DFT results

With r2SCAN, we obtain for Mo$_{3}$S$_{4}$ (R$\bar{3}$, No. 148) a bulk modulus of 71 GPa. Calculations on NbMoCu$_{6}$ (P4/mmm, No. 123) with MACE-MPA-0 (machine-learned potential) yield a bulk modulus of 181 GPa. Calculations on Sr3LaFe2Ta2O12 (P1) with r2SCAN+U yield a bulk modulus of 162 GPa. Calculations on Y$_{2}$ZnS$_{4}$ (Fd$\bar{3}$m, No. 227) with r2SCAN yield a bulk modulus of 72 GPa. With PBEsol, we obtain for chalcopyrite CuAlSe2 (I-42d) a bulk modulus of 74 GPa. As measured, CuAlSe2 (I-42d) has a bulk modulus of 84 GPa (chalcopyrite). Calculations on Ti$_{5}$Al$_{2}$ (C2/m, No. 12) with r2SCAN yield a bulk modulus of 111 GPa. Calculations on ordered Y$_{3}$Sc$_{0.5}$Ga$_{0.5}$N$_{4}$ (P2/m, No. 10) with PET-OMAD-S (machine-learned potential) yield a bulk modulus of 167 GPa. With r2SCAN, we obtain for Ba$_{2}$TiS$_{4}$ (Pnma, No. 62) a bulk modulus of 35 GPa. Calculations on LaPt$_{2}$CuAl (I$\bar{4}$m2, No. 119) with r2SCAN yield a bulk modulus of 125 GPa. Calculations on FeRhO$_{3}$ (P6$_{3}$/mmc, No. 194) with r2SCAN+U yield a bulk modulus of 218 GPa. Calculations on CaZnAl (P4/nmm, No. 129) with PET-OMAD-S (machine-learned potential) yield a bulk modulus of 44 GPa. With PET-OMat-S (machine-learned potential), we obtain for ordered Pt$_{3}$Si$_{1.5}$Ge$_{0.5}$ (C2/m, No. 12) a bulk modulus of 190 GPa. With r2SCAN+U, we obtain for Mg$_{4}$V$_{4}$SiP$_{15}$O$_{48}$ (P1, No. 1) a bulk modulus of 69 GPa. With rigid-ion Morse (force field), we obtain for CaSiGeO$_{5}$ (C2/c, No. 15) a bulk modulus of 156 GPa. With r2SCAN, we obtain for SrLaMgTaO6 (Pc) a bulk modulus of 149 GPa. Calculations on Cs$_{2}$NiO$_{2}$ (I4/mmm, No. 139) with r2SCAN+U+rVV10 yield a bulk modulus of 29 GPa. With PBEsol, we obtain for YRu$_{2}$Cu$_{2}$C (P4/mmm, No. 123) a bulk modulus of 189 GPa. Calculations on Sr$_{2}$LaYO$_{8}$ (Cm, No. 8) with SevenNet-l3i5 (machine-learned potential) yield a bulk modulus of 62 GPa. With r2SCAN, we obtain for TiP-type hafnium phosphide (P6$_{3}$/mmc, No. 194) a bulk modulus of 153 GPa. With r2SCAN+rVV10, we obtain for AgIn$_{3}$P$_{2}$Se$_{2}$ (P$\bar{4}$m2, No. 115) a bulk modulus of 61 GPa. Calculations on LuMg$_{2}$S$_{3}$ (P$\bar{3}$m1, No. 164) with r2SCAN yield a bulk modulus of 87 GPa. With PET-OMat-S (machine-learned potential), we obtain for HfV$_{2}$Al$_{2}$In$_{2}$ (Imm2, No. 44) a bulk modulus of 111 GPa. With LDA, we obtain for RbScSe2 (R-3m) a bulk modulus of 48 GPa. With r2SCAN+U, we obtain for NbV$_{2}$O$_{6}$ (P1, No. 1) a bulk modulus of 150 GPa.